Calculated properties

r2SCAN+rVV10 with HSE06 band edges gives the Pnma BaBr2(101)/Fd-3m Si(111) interface a band offset VBM(BaBr2) − VBM(Si) of -2.40 eV and a band offset CBM(BaBr2) − CBM(Si) of 1.68 eV.
r2SCAN+rVV10 predicts that a 2D slab of AgP2BiSe6 [R-3] (2 layers) has a cleavage energy of 0.28 J m⁻².
r2SCAN predicts that Ta2NbMo3 [P4/mmm] has a spectral width of the indefinite-permittivity range of 0.00 eV and an average interband ε₂ between 800 and 2500 nm of 31.
PET-MAD-S 1.6 (machine-learned potential) predicts that V_Zn^0 in Ta4Ru5Zn [P4/mmm] (40-atom cell, from the pure elements) has an energy of formation of 1.77 eV.
r2SCAN+rVV10 gives C5H5NICl [P-1] a pressure derivative of the band gap of -111 meV/GPa, a calculated band-gap deformation potential dE_g/d ln V of 1.13 eV, a calculated direct-gap volume deformation potential a_V of 0.99 eV and an inverse volume compressibility of 10.2 GPa.
HSE06 gives K2SnSbH [P21/m] a calculated minimum vertical gap between the valence and conduction bands of 0.95 eV, a calculated E_gap with SO coupling of 0.91 eV and a calculated smallest direct gap including spin–orbit coupling (SOC) of 0.91 eV.
r2SCAN predicts that Ca2(O2)Cl3 [C2/m] has a mean Bader atomic volume of calcium of 13.0 Å3, a mean Bader atomic volume of oxygen of 15.0 Å3 and a mean Bader atomic volume of chlorine of 32.5 Å3.
r2SCAN+rVV10 with HSE06 band edges gives Cd_i in ordered Mg0.5Cd0.5Te [P-4m2] (in the growth that favours it most) (remark: further charges may be stable) a formation energy with the Fermi level at midgap of 1.37 eV.
r2SCAN+rVV10 gives non-crystalline niobium titanium tellurium oxide (Nb/(Nb+Ti+Te) = 0.35, Ti/(Nb+Ti+Te) = 0.07) (remark: a learned potential made the glass; this method failed its lab check; its conductivities tend to be low) a k_AF (T = 600 K) of 0.731 W/mK.
BEEF-vdW gives HfSe [P-6m2] (on the lattice of TiSe) an average DOS within approximately ±0.2 eV of the Fermi level of 0.083 states/eV per atom.
r2SCAN+rVV10 gives R-3 ZnSnF6(01-12) on Ia-3 Ho2O3(100) a W_sep of 1.51 J m⁻², a shortest interatomic distance across the interface of 1.89 Å and an interfacial dipole shift of 0.93 eV.
r2SCAN+rVV10 predicts that Cu2SbTe2 [P6_3/mmc] has a mean Bader effective charge Q_B of Cu of 0.06 e, a mean Bader effective charge Q_B of Sb of 0.35 e and a mean Bader effective charge Q_B of Te of -0.24 e.
r2SCAN predicts that Zn2Al7 [P-31m] has a mean Bader effective charge Q_B of Zn of -0.46 e and a mean Bader effective charge Q_B of Al of 0.13 e.
r2SCAN+rVV10 predicts that C15H12O2 [P2_1] has an energy above the ground-state hull of 177 meV per atom, a crystal binding energy relative to isolated atoms of 5.28 eV/atom and a ρ_calc of 1.41 g/cm^3.
r2SCAN predicts that zinc metagermanate [Pnma] (at 600 K) has a phononic part of the thermal conductivity for heat flow along the crystallographic a axis of 3.7 W/mK, a b-direction phonon thermal conductivity k_ph of 3.6 W/mK and a κ_L,c of 3.4 W/mK.
r2SCAN predicts that Zr2Mo3Co [R-3m] has a mean Bader atomic volume of zirconium of 14.7 Å3, a mean Bader atomic volume of molybdenum of 19.3 Å3 and a mean Bader atomic volume of cobalt of 16.0 Å3.